Simulation summary

Task: estimate the r2SCAN+rVV10 result for CoMnSe₄ (space group P2/m, #10).
Answer: net moment 2.57 μB/formula unit

Q: What does r²SCAN give for Y₂AlGe₂ (space group P4/mbm, #127)?
A: The net moment is 0.00 μB/formula unit.

Q: What does HSE06+D3 give for dysprosium(III) selenide (space group Pnma, #62) (remark: 4f moments left out)?
A: The net moment is 0.00 μB/formula unit.

Q: What does LDA+U+SOC give for EuMg5 (space group P6/mmm) (remark: another spin order may be lower)?
A: The net moment is 7.19 μB/formula unit.

Task: estimate the PBE+U result for YAgVO4 (space group P4/nmm).
Answer: net moment 0.27 μB/formula unit

Q: What does r²SCAN give for Ta₆VOs (space group I4/mmm, #139)?
A: The net moment is 1.09 μB/formula unit.

Task: estimate the rev-vdW-DF2 result for Pu₄As₃P (space group Pm3̄m, #221) (remark: another spin order may be lower).
Answer: net moment 19.91 μB/formula unit

Task: estimate the GGA-PBE result for Fe₃MnNi₂B₆ (space group Amm2, #38) (remark: another spin order may be lower).
Answer: net moment 6.24 μB/formula unit

Q: What does r²SCAN give for Hf₃SnC (space group Cmcm, #63)?
A: The net moment is 0.00 μB/formula unit.

Task: estimate the GGA-PBE result for Mn₅O₈ (space group C2/m, #12).
Answer: net moment 1.00 μB/formula unit

Task: estimate the r2SCAN+rVV10 result for GaAlP₂ (space group R3m, #160).
Answer: net moment 0.00 μB/formula unit

Task: estimate the r²SCAN result for Sc₂Mg₂Ru (space group I4/mmm, #139).
Answer: net moment 0.00 μB/formula unit

Task: estimate the GGA-PBEsol result for Mn₂Sn₃Pb (space group Fmm2, #42) (remark: another spin order may be lower).
Answer: net moment 4.44 μB/formula unit

Task: estimate the GGA-PBEsol result for Fe₃CoPdAu (space group Amm2, #38) (remark: another spin order may be lower).
Answer: net moment 10.22 μB/formula unit

Q: What does r²SCAN give for L12 Fe₃Pt?
A: The net moment is 9.4 μB/formula unit.

Q: What does r2SCAN+U give for Sr₈V₆O₁₉ (space group C2, #5)?
A: The net moment is 0.00 μB/formula unit.

Q: What does SCAN give for chromium trichloride (space group C2/m, #12)?
A: The net moment is 3.0 μB/formula unit.

Q: What does r²SCAN give for SrAs2V2O8 (space group R-3)?
A: The net moment is 0.00 μB/formula unit.

Task: estimate the r²SCAN result for GdPu₂H₈ (space group Immm, #71).
Answer: net moment 0.00 μB/formula unit

Task: estimate the HSE result for Cr₃Al₄In₄ (space group Cm, #8) (remark: not the ground state).
Answer: net moment 10.71 μB/formula unit

Q: What does r²SCAN give for YMgCu4 (space group P63mc)?
A: The net moment is 0.00 μB/formula unit.

Task: estimate the r2SCAN+rVV10 result for Zn2PdIrS5 (space group Pm).
Answer: net moment 0.00 μB/formula unit

Task: estimate the SOGGA11 result for VGeO₄ (space group I4₁md, #109) (remark: other calculations of this phase find no net moment).
Answer: net moment 1.00 μB/formula unit

Task: estimate the vdW-DF-cx result for lanthanum diiodide (space group P3̄m1, #164).
Answer: net moment 0.00 μB/formula unit